YHO in R-3m by DFT-HSE06 → calculated Eg (direct) 4.94 eV, calculated Eg (with SOC) 4.07 eV; vs observed: YHO (fcc): optical gap = 3.6 eV (film, direct allowed transitions, approximate value)
O4 Po1 Ti1 in Pc by r²SCANh → magnetization M 0.00 μB/atom
Bi3 In4 Sb1 in I4mm by DFT-r2SCAN (remark: doubtful: it relaxed to a cell whose proportions differ from the given one's by over 8%) → mean atomic volume 31.3 A^3/atom
Li1 Na2 S4 V1 in Pmn2_1 by DFT-r2SCAN → ΔEf -1.22 eV/atom
Nd2(C3H2O6)3·6H2O in R32 by r²SCAN+rVV10 (remark: 4f levels left out) → hull distance 69 meV/atom, mass per unit volume 2.37 g/cm^3
La1 Mg1 Nb1 O6 Sr1 in I-4 by DFT-r2SCAN → mean atomic volume 12.6 A^3/atom
Mg2 Pd1 Sr1 in Cmcm by DFT-r2SCAN → room-temperature resistivity 17.0 uOhm cm
Nb2Sn3S7Se3 in Cm by r²SCAN+D3(BJ) → mean interlayer spacing ⟨d⟩ 5.996 Å
La3 Mn1 Sb1 in P4mm by MACE-MPA-0 (machine-learned potential) → elastic stiffness c44 25.28 GPa, ν (Hill average) 0.315, longitudinal acoustic velocity (polycrystalline average) 2.829 km/s, speed of sound (shear waves, polycrystal) 1.470 km/s, θD from the mean sound velocity 160.2 K
RbPuGeTe3 in P21/m by r²SCAN+rVV10 shifted to the HSE06 gap → calculated offset of the absorption onset above the band gap 0.28 eV, absorption threshold for vertical transitions at α = 10 μm⁻¹ 1.99 eV, direct contribution to the absorption coefficient at 589 nm 10 per μm, ideal solar cell efficiency η (thickness L = 0.5 μm, direct absorption) 25.4 %
Cu1 Sn1 in Cmcm by DFT-r2SCAN → ε2^inter(0.5 eV) 54, ε2^inter(0.75 eV) 47, ε2^inter(1 eV) 48, ε2^inter(1.25 eV) 31, ε2^inter(1.5 eV) 28, ε2^inter(2 eV) 21
O1 Zn1, Li(Zn)–V(O) by DFT-r2SCAN → (+1/−1) thermodynamic transition level above the valence band edge 1.23 eV
C1 N1 Th1 in C2/m by DFT-r2SCAN → ΔEf -1.14 eV/atom
Ag4 Mg7 Sr3 in C2/m by DFT-r2SCAN → calculated E_gap 0.00 eV
Al10 O16 Zn1 in R3m by DFT-r2SCAN → most intense Raman peak 284 cm^-1, percent of the area under the Raman spectrum due to the strongest band 18, scattering efficiency per unit path length and solid angle of the strongest Raman peak 5.1 ×10⁻⁹ per cm per sr, differential Raman cross section per unit volume summed over all lines 29 ×10⁻⁹ per cm per sr, directionally averaged high-frequency permittivity 3.04
amorphous Nb2O5-doped HfO2 (3.1 mol% Nb2O5) by r²SCAN+rVV10 (remark: a learned potential made the glass) → harmonic vibrational heat capacity per unit mass at 500 K 0.328 J g⁻¹ K⁻¹, harmonic vibrational heat capacity per unit mass at 600 K 0.339 J g⁻¹ K⁻¹
Ag1 Br3 Rb2 in Pnma by r²SCAN+rVV10 → hull distance 0.0 meV/atom, cohesive energy 3.03 eV/atom, mass per unit volume 4.24 g/cm^3
As2 Ba1 Co1 Mn1 in I-4m2 by DFT-HSE06 → calculated Eg (direct) 0.72 eV
K1 Na1 O4 S1 in P3m1 by DFT-r2SCAN → ΔEf -2.00 eV/atom
Cu1 Li4 Pu3 Se8 in C2/m by DFT-r2SCAN → size of the spin moment per copper atom with spin-orbit interaction included 0.31 μB
CaMg2NpO6 in R3 by r²SCAN+U → mean atoms-in-molecules (AIM) basin volume for Ca 11.6 Å3, mean atoms-in-molecules (AIM) basin volume for Mg 4.8 Å3, mean atoms-in-molecules (AIM) basin volume for Np 14.2 Å3, mean atoms-in-molecules (AIM) basin volume for O 14.7 Å3
As1 Ba1 Mg1 P1 Sr1 in Cmc2_1 by r²SCAN+SOC → number density of carriers of each sign without doping at 600 K 1.8e+14 cm⁻³, number density of carriers of each sign without doping at 900 K 2.5e+16 cm⁻³
C6 Cd2 N6 Os1 in P-31m by DFT-r2SCAN → average on-site IFC (Cd) 101 N/m, average on-site IFC (Os) 632 N/m, average on-site IFC (C) 699 N/m, average on-site IFC (N) 598 N/m
O7 P2 Si1 in P6_3/m by DFT-r2SCAN → Pugh ratio (K/G) 1.27, longitudinal wave velocity 8.18 km/s, vt 5.07 km/s, mean sound velocity vm 5.59 km/s, ΘD 735 K, lower limit of lattice thermal conductivity 2.0 W/m·K
Cr2(SO4)3 in R-3 by r²SCAN+U (remark: without LO-TO splitting) → highest optical phonon frequency at Γ 1264 cm^-1
In4S2Se3Te in Pm by HLE17 → strong-absorption onset (α = 10 μm⁻¹) 2.161 eV, reflectivity R(λ = 589 nm) 29.41 %, n at 589 nm 3.310, k at 589 nm 0.425, n at 193 nm 1.952, k at 193 nm 1.676
ordered YTe0.25Se0.75 in Pm-3m by r²SCAN+rVV10 → reflectance at 450 nm 13 %, reflectance at 550 nm 47 %, reflectance at 633 nm 72 %, reflectance at 650 nm 75 %
Ir1 La3 S2 in Immm by r²SCAN+rVV10 → nearest-neighbour bond length d(La–Ir) 2.85 Å, nearest-neighbour bond length d(La–S) 2.98 Å
C1 F2 Sc2 in P-3m1, Mg(Sc) defect, in the growth that favours it most by r²SCAN+rVV10 with HSE06 band edges (remark: further charges may be stable) → formation energy at the VBM for charge state -1 2.63 eV
Ag1 Al1 Ca1 F6 in P-31c by DFT-r2SCAN → hull distance 48 meV/atom, cohesive energy 4.89 eV/atom, mass per unit volume 4.00 g/cm^3
Cl3 S8 Sb1 in P-1 by r²SCAN+rVV10 → hull distance 0.0 meV/atom, cohesive energy 2.98 eV/atom, mass per unit volume 2.56 g/cm^3, formation energy per atom including spin-orbit coupling -0.364 eV/atom
Ba3 Lu2 O6(102) slab in I4/mmm by DFT-r2SCAN → E_surf 0.81 J/m^2